DFT results

When K2BC3N3 in Fdd2 is calculated with DFT-r2SCAN, the electric field gradient V<sub>zz</sub> at K is -1.69 ×10²¹ V/m², the EFG asymmetry (K) is 0.19, the magnitude of e²qQ/h at the K site is 2.46 MHz, the position of the highest-frequency peak in the potassium NQR spectrum is 1.24 MHz, the electric field gradient V<sub>zz</sub> at B is -0.84 ×10²¹ V/m² and the EFG asymmetry (B) is 0.00.
We ran r²SCAN+U on Na<sub>3</sub>VSiO<sub>4</sub>(BO<sub>3</sub>) in P2<sub>1</sub>/m and found that its electric field gradient V<sub>zz</sub> at V is 6.37 ×10²¹ V/m², its EFG asymmetry (V) is 0.08, its magnitude of e²qQ/h at the V site is 8.01 MHz, its position of the highest-frequency peak in the vanadium NQR spectrum is 1.72 MHz, its electric field gradient V<sub>zz</sub> at Si is 1.55 ×10²¹ V/m² and its EFG asymmetry (Si) is 0.60.